Task: estimate the HISS result for WSe3 (Imma, No. 74).
Answer: unit cell volume 357.8 Å³, number of formula units Z 4 and volume per atom 22.36 Å³

Task: estimate the GGA-PBEsol result for Pd5ScSb (P4/mmm, No. 123).
Answer: unit cell volume (7 atoms) 117.3 Å³

Q: What does r2SCAN+D3(BJ) give for inverse perovskite PbBa3O (Pm-3m, No. 221)?
A: The unit cell volume (Z = 1) is 162.8 Å³.

Task: estimate the r2SCAN meta-GGA result for CaCeAs2 (R-3m).
Answer: unit cell volume (hexagonal axes) 319.1 Å³ and number of atoms in the cell 12

Q: What does GGA-PBEsol give for Ca4As2BrI (R-3m)?
A: The unit cell volume (hexagonal axes, 24 atoms) is 685.3 Å³.

Task: estimate the GGA-PBEsol result for Ga2CrV (I4/mmm, No. 139).
Answer: unit cell volume 213.1 Å³, number of formula units Z 4 and volume per atom 13.32 Å³

Task: estimate the r2SCAN meta-GGA result for SrYSb (I4/mmm).
Answer: unit cell volume (12 atoms) 403.1 Å³ and volume per atom 33.59 Å³

Q: What does GGA-PBE give for Cd2Ni4Si7 (C2/m, No. 12)?
A: The unit cell volume is 383.8 Å³ and the number of atoms in the cell is 26.